Co3Ni7 (Amm2) by r²SCAN => cell volume 212.0 Å³, number of atoms in the cell 20, volume per atom 10.60 Å³